| Compound | Symmetry | Case | experimental value | Theory | Remark | Result |
|---|---|---|---|---|---|---|
| Na2BaNp2O7 | I4/mmm | - | - | r²SCAN+U | - | absolute local spin moment on Np including SOC 1.64 μB |
| Sb2S | P4/nmm, No. 129 | - | - | rVV10 | - | DOS near EF (about ±0.2 eV) 0.615 states/eV per atom |
| cubic perovskite rubidium lead trichloride | - | compare: mixture | - | BEEF-vdW against the same mixture relaxed again | - | BEEF-vdW energy relative to the mixture of competing phases 41 meV per atom |
| type-B NiSi2(111)/Si(111) interface with Sn substituted for Si | - | 1.95×10¹⁴ per cm² | - | HSE06 | an idealized interface; the same calculation in r2SCAN failed its lab check | electron Schottky barrier height 0.76 eV; hole Schottky barrier height 0.39 eV |
| CuGaI4 | I-4, No. 82 | - | - | r²SCAN+rVV10 | - | √⟨u²⟩ per Cartesian component for Cu at 0 K 0.058 Å; √⟨u²⟩ per Cartesian component for Ga at 0 K 0.048 Å; √⟨u²⟩ per Cartesian component for I at 0 K 0.048 Å |
| Nb3Rh3Pd2 | Immm, No. 71 | - | - | r2SCAN | - | bulk modulus 230 GPa |
| BeZnS2 | Pmc2_1, No. 26 | - | - | HSEsol | - | mean atomic volume 17 A^3/atom |
| Ni3Rh3Zn | R-3, No. 148 | - | - | r2SCAN | - | magnetization M 0.6 Bohr magnetons per atom |
| CoPt(100) [P4/mmm]/platinum dioxide (100) [Pnnm] interface | - | - | - | r²SCAN+rVV10 with HSE06 band edges | this method failed a lab check: a barrier's change between two metals on one substrate | n-type SBH 0.978 eV; p-type SBH 1.14 eV |
| Ba4RuIr2O10 | Cmc2_1, No. 36 | - | - | r2SCAN | - | ΔHf -2.0 eV/atom |
| AgIn2SbTe2 | Cmc2_1, No. 36 | - | - | r²SCAN+rVV10 | - | Sb-site Vzz -30.5 ×10²¹ V/m²; EFG asymmetry parameter η at the Sb site 0.29; modulus of the antimony nuclear quadrupole coupling e²Qq/h 401 MHz; Sb NQR frequency ν_NQR (highest line) 118 MHz; Te-site Vzz -19.5 ×10²¹ V/m²; EFG asymmetry parameter η at the Te site 0.23 |
| NbPd6Au | P4/mmm, No. 123 | - | - | r2SCAN | - | hyperbolic bandwidth 0.00 eV; mean imaginary part of the interband dielectric function from 800 to 2500 nm 30 |
| PtZnAl4 | I4_1/amd, No. 141 | - | - | r2SCAN | - | bulk modulus 108 GPa |
| MoO3 (molybdenum(VI) oxide) | P6/mmm, No. 191 | - | MoO3 (Pnma): refractive index = 2.3, electronic permittivity = 5.7 | r²SCAN shifted to the HSE06 gap | - | zero-frequency electronic refractive index 2.87; ion-clamped dielectric constant 8.23; index of refraction at 589 nm 4.01; static electronic birefringence 0.164; refractive-index anisotropy at 589 nm 0.675; optical absorption edge at 1 μm⁻¹ (direct transitions only) 1.98 eV |
| amorphous Zr66Ti34 oxide | - | - | - | r²SCAN+rVV10 | a learned potential made the glass | κ_min (Cahill-Pohl, 300 K) 1.1 W/m-K; high-temperature amorphous limit of thermal conductivity (Cahill–Pohl) 1.3 W/m-K; compressional wave velocity 6.15 km/s; transverse elastic wave velocity 3.20 km/s |
| InGaAl2P4 | P2221 | neutral P-on-In antisite, 32-atom cell, from the pure elements | - | PET-OMat-S (machine-learned potential) | - | defect formation energy 2.1 eV |
| CMo2 | P-3m1, No. 164 | +0.75% biaxial strain in the (10-10) plane | unstrained CMo2 (CMo2 type, hexagonal, P-3m1): density = 9.06 g/cm³ (x-ray); unstrained CMo2 (CMo2 type, pseudohexagonal, P-3m1): a = 3.002, c = 4.729 Å | r2SCAN | - | c 4.682 Å; crystal density 8.953 g/cm3; avg. NN distance rNN 2.110 Å; shortest Mo nearest-neighbour distance 2.110 Å; maximum first-shell Mo–neighbour separation r_max 2.121 Å; relative change in the (10-10) interplanar spacing -0.525 % |
| chalcopyrite cadmium tin phosphide | I-42d, No. 122 | - | - | OFR2 | - | mean atomic volume 25 A^3/atom |
| Sr3ZnV12O32 | Cm, No. 8 | - | - | r²SCAN+U | - | mean atomic volume 14 A^3/atom |
| nickeline (nickel arsenide) | - | - | formation enthalpy = -72 kJ/mol (hexagonal, 298 K) | r2SCAN | - | ΔHf -0.3 eV/atom |
| Mn2AlCr3S8 | R-3m, No. 166 | at 600 K | - | r2SCAN | - | 50% thermal conductivity accumulation frequency at 100 nm grain size 81 cm^-1; 90% thermal conductivity accumulation frequency at 100 nm grain size 195 cm^-1 |
| NbWCrMn | F-43m, No. 216 | - | - | r2SCAN | - | Drude plasma frequency 3.82 eV; root-mean-square Fermi velocity 4.47 ×10⁵ m/s; resistivity–mean free path product (ρλ) 16.7 ×10⁻¹⁶ Ω m² |
| MnC4N6 | P42/mnm | - | - | r2SCAN | - | elastic modulus c11 19.8 GPa; elastic modulus c12 19.3 GPa; elastic modulus c13 36.0 GPa; elastic modulus c33 158 GPa; elastic modulus c44 5.9 GPa; elastic modulus c66 16.3 GPa |
| ZrCo3B2 | R-3m, No. 166 | substitutional tantalum impurity at the zirconium site (site 1 of 2), 1 in 6 | - | PBEsol | - | ΔE_sub 0.5 eV |